At the r2SCAN level, the (0 1 0) surface plane of Li2 Mo3 Se4 (space group P-1) shows a surface energy per unit area of 0.48 J m⁻². At the PBEsol level, the (1 1 0) surface plane of Nb1 Si1 Zr1 (space group I4/mmm) shows a surface energy per unit area of 2.32 J m⁻². At the r2SCAN level, the (100) surface of YIrSi2 (space group Immm) (ending in YIrSi2 over YIrSi2) shows a surface energy per unit area of 1.79 J m⁻². At the r2SCAN level, the (010) surface of Sc5HfN5 (space group C2/m) shows a surface energy per unit area of 1.38 J m⁻². According to r2SCAN, the (0 1 0) surface plane of Al2 O3 (space group Cc) (remark: perhaps lowered by a distortion) has a surface energy per unit area of 1.25 J m⁻². Measurements on Al2 O3 (phase not stated) find a mean surface energy of 0.905 J/m² (face). At the r2SCAN level, the (1 0 0) surface plane of tetragonal YOF (terminated by half a layer of YOF, with YOF beneath) shows a surface energy per unit area of 1.05 J m⁻². At the r2SCAN+rVV10 level, the (111) surface of SrCa2SnTe4 (space group P2/m) (ending in SrCa2SnTe4 over SrCa2SnTe4) shows a surface energy per unit area of 0.41 J m⁻². According to r2SCAN, the (0 1 0) surface plane of Bi1 In1 Te1 (space group Pnma) (film 4.4 angstroms in thickness) has a surface energy per unit area of 0.38 J m⁻². At the r2SCAN level, the (10-10) surface of TiNbNi2Zn2 (space group P-3m1) (14.7 Å film) shows a surface energy per unit area of 2.49 J m⁻². According to r2SCAN, the (1 1 2) surface plane of Al1 Ru4 Si2 Ti1 (space group P4/mmm) has a surface energy per unit area of 2.43 J m⁻². At the r2SCAN+rVV10 level, the (0 0 1) surface plane of Cu1 La1 Te2 (space group Pnma) shows a surface energy per unit area of 0.41 J m⁻². According to r2SCAN+rVV10, the (11-20) surface plane of ordered GaTe0.25Se0.75 (space group P63mc) has a surface energy per unit area of 0.74 J m⁻². At the PBEsol level, the (1 1 3) surface plane of Ga1 Ni6 Pt1 (space group P4/mmm) shows a surface energy per unit area of 2.08 J m⁻². According to r2SCAN, the (1 1 1) surface plane of α-Zn2V2O7 has a surface energy per unit area of 0.70 J m⁻². At the r2SCAN level, the (010) surface of CsBC2F8 (space group P21/m) (3.8 Å film) shows a surface energy per unit area of 0.11 J m⁻². According to r2SCAN, the (2 0 1) surface plane of Co4 Fe5 Ge1 (space group C2/m) has a surface energy per unit area of 2.44 J m⁻². According to LDA, the (0 0 1) surface plane of Co1 Sn4 (space group I41/acd) (film 17.3 angstroms in thickness) (remark: doubtful: it includes the strain energy of another functional's geometry) has a surface energy per unit area of 0.68 J m⁻². According to r2SCAN, the (0 0 1) surface plane of Ruddlesden-Popper Sr2FeO4 has a surface energy per unit area of 0.65 J m⁻². At the r2SCAN level, the (1 2 3) surface plane of ordered BeSn0.5Ge0.5P2 (space group I-4) (remark: may be polar) shows a surface energy per unit area of 1.12 J m⁻². At the r2SCAN level, the (0 0 1) surface plane of Be1 Mn2 (space group I4/mcm) shows a surface energy per unit area of 2.35 J m⁻². At the r2SCAN+rVV10 level, the (1 1 4) surface plane of Li2 Sn1 Te4 Zn1 (space group I-4) (remark: perhaps lowered by a distortion) shows a surface energy per unit area of 0.48 J m⁻². According to PBEsol+SOC, the (1 0 0) surface plane of Al2 Ba1 Pt2 (space group P4/nmm) (film 4.4 angstroms in thickness) (remark: doubtful: it includes the strain energy of another functional's geometry) has a surface energy per unit area of 0.93 J m⁻². According to HSE06, the (10-11) surface plane of Al1 Fe3 Ge1 (space group R-3m) (film 8.4 angstroms in thickness) (remark: doubtful: it includes the strain energy of another functional's geometry) has a surface energy per unit area of 1.85 J m⁻². According to r2SCAN, the (1 1 0) surface plane of Cd1 Li3 (space group Pm-3m) has a surface energy per unit area of 0.55 J m⁻². At the r2SCAN+rVV10 level, the (10-11) surface of CaMgTe2 (space group P-3m1) (remark: may be polar) shows a surface energy per unit area of 1.06 J m⁻². According to PBEsol, the (0 1 0) surface plane of As1 Hg1 Sb1 Sr2 (space group Cmc21) (film 16.7 angstroms in thickness) has a surface energy per unit area of 0.69 J m⁻². According to r2SCAN, the (0001) surface plane of Al1 Co1 O3 (space group P63/mmc) (spin-unpolarized) (remark: may be polar) has a surface energy per unit area of 2.01 J m⁻². According to HSE06, the (1 0 0) surface plane of Ca1 Co2 P2 (space group P4/nmm) (film 11.5 angstroms in thickness) (remark: doubtful: it includes the strain energy of another functional's geometry) has a surface energy per unit area of 1.15 J m⁻². According to r2SCAN, the (0 1 3) surface plane of Bi1 O6 Pa1 Th1 (space group Imm2) has a surface energy per unit area of 0.86 J m⁻². At the r2SCAN level, the (100) surface of LiMgMn2GeAs (space group Pmm2) shows a surface energy per unit area of 0.83 J m⁻². At the r2SCAN level, the (100) surface of Au4Ag3Sn2 (space group C2/m) (4.4 Å film) shows a surface energy per unit area of 0.76 J m⁻². According to r2SCAN, the (1 0 -1) surface plane of alpha-SrSiO3 has a surface energy per unit area of 0.73 J m⁻².